First-principles data

[DFT-HSE06] Ta3Cr (space group P4/mmm, tetragonal), ε_biax = +2% in the (100) plane, all other strains zero: calculated energy gap = 0.0 eV
[r2SCAN+rVV10] Cs2PaBr5F (space group I4mm, tetragonal): me* (∥ ab) = 6.2 m₀
[DFT-r2SCAN] BaGaGe (space group P63/mmc), Ga and Ge on each other's sites, charge: 0 (remark: Another defect let the crystal relax to a form that is 3 meV per atom lower, so the crystal may be unstable, though in a metal so small a gain may come from the sampling of k-points): site-exchange energy for two neighboring atoms = 0.11 eV
[r2SCAN+U] SrCo2(AsO4)2 (space group R-3): calculated minimum direct energy gap = 3.37 eV
[r2SCAN+rVV10 with HSE06 band edges] Pd(IO3)2 (space group Pbca, orthorhombic), substitutional fluorine impurity at the oxygen site (F_O), equilibrated with the material's decomposition phases, lattice site 8c (0.24, 0.72, 0.29): defect formation energy at the valence band maximum (q = +1) = -0.28 eV, defect formation energy at the valence band maximum (q = 0) = 1.00 eV, defect formation energy at the valence band maximum (q = -1) = 2.60 eV
[r2SCAN+rVV10] KOF (space group I4mm, tetragonal): bulk modulus B0 = 30 GPa
[DFT-HSE06] TiS (space group P-6m2), +2.4% biaxial strain in the (11-20) plane, other dimensions held: electronic DOS in a window of about ±0.2 eV centered on the Fermi energy = 0.096 states/eV per atom
[DFT-r2SCAN] La2Pt4Al3Ge (space group P-4m2): elastic constant C11 = 184 GPa, elastic constant C12 = 70.3 GPa, elastic constant C13 = 121 GPa, elastic constant C33 = 166 GPa, elastic constant C44 = 46.6 GPa, elastic constant C66 = 2.1 GPa
[DFT-r2SCAN] B20 CoSi: wavelength of the dip in R(λ) = 610 nm, R at the reflectance dip = 41 %
[DFT-r2SCAN] LaNb2Ge2 (space group I4/mmm, tetragonal): elastic constant C11 = 152 GPa, elastic constant C12 = 132 GPa, elastic constant C13 = 71.1 GPa, elastic constant C33 = 211 GPa, elastic constant C44 = 90.7 GPa, elastic constant C66 = 90.5 GPa
[r2SCAN+rVV10] Co(0001) bonded to HfO2(210) (polar orthorhombic hafnia type) (remark: this method failed a lab check: a work of adhesion's change between two substrates): work of separation = 1.42 J/m2, work of adhesion (capped at twice the metal surface energy) = 1.42 J/m2, wetting angle θ = 116 degrees
[AM05] MgZnZrTiN4 (space group P2/m, monoclinic) (remark: doubtful: it includes the strain energy of another functional's geometry): formation energy from the elements = -1.1 eV atom⁻¹
[DFT (LDA)] Ti4InC2P (space group P-6m2, hexagonal), (11-20) surface, 4.7 Å thick layer: work function = 4.1 eV
[PBEsol with spin–orbit coupling] W2NiB2 (space group Immm, orthorhombic): highest phonon energy ħω_max = 85 meV
[DFT-r2SCAN] Ti3N2S (space group P63/mmc): colour parameter L* = 88, CIELAB a* (+ red, − green) = 0.00, b* value = 13, metric chroma C*ab = 13
[DFT-HSE06] B in place of Si at the interface of TiC(111) on 4H-SiC(000-1), 3.05×10¹⁴ per cm² (remark: the cell has a built-in field; a lone dopant may differ; an idealized interface; the same calculation in r2SCAN failed its lab check on Si and Ge): electron Schottky barrier height = 1.12 eV, SBH for holes = 2.02 eV